Simulation summary

monoclinic HfVO$_4$ [P2/c, monoclinic]
functional: r2SCAN+U
electron effective mass along [001]: 3.8 mₑ
b-axis electron effective mass: 3.8 mₑ

orthorhombic AgAu$_4$PbSn$_2$ [Pmm2, orthorhombic]
functional: LDA
N(E) within ~0.2 eV of E$_F$: 0.339 states/eV per atom